{"compound": "lithium metaborate", "space_group": "I-42d", "system": "Zn replacing Li", "method": "r2SCAN with HSE06 band edges", "remark": "further charges may be stable", "zero phonon line (hole capture at charge -1) [eV]": 6.92, "relaxation energy (hole capture at charge -1) [eV]": 1.61, "mean phonon energy (hole capture at charge -1) [meV]": 80, "lower bound on the Huang Rhys factor (hole capture at charge -1)": 20.2, "classical barrier to nonradiative capture (hole capture at charge -1) [eV]": 4.40, "emission peak if radiative (hole capture at charge -1) [eV]": 5.32}
{"compound": "calcite-type ScBO3", "space_group": "R-3c", "system": "(01-12) surface", "method": "DFT (PBEsol)", "surface energy [J/m2]": 1.0}
{"compound": "Ru2ZnSn", "space_group": "Fm-3m", "system": "119Sn Mössbauer spectrum", "method": "r2SCAN meta-GGA", "isomer shift against CaSnO3 or SnO2 (Sn) [mm/s]": 1.22, "quadrupole splitting (Sn) [mm/s]": 0.00}
{"compound": "ZrSiSe (001)/Zn2V2O7 (110) stack", "method": "r2SCAN+rVV10", "remark": "this method failed a lab check: work of separation", "work of separation [J/m²]": 0.29}
{"compound": "ZrNi4Zn3", "space_group": "Pmma", "method": "r2SCAN meta-GGA", "reflectance (450 nm) [%]": 51, "reflectance (550 nm) [%]": 54, "reflectance (633 nm) [%]": 54, "reflectance (650 nm) [%]": 55}
{"compound": "MgGa2Al2", "space_group": "I4/mmm", "method": "DFT (PBEsol)", "volume [Å³/atom]": 19}
{"compound": "CdHg2Zn2S5", "space_group": "R3m", "system": "at 2 GPa", "method": "HSE06 hybrid DFT", "calculated band gap [eV]": 1.3}
{"compound": "PdAu4Zn", "space_group": "C2/m", "method": "r2SCAN meta-GGA", "states at the Fermi level per eV per atom of its element (Pd 4d)": 0.23, "states at the Fermi level per eV per atom of its element (Au 5d)": 0.070, "states at the Fermi level per eV per atom of its element (Zn 3d)": 0.004}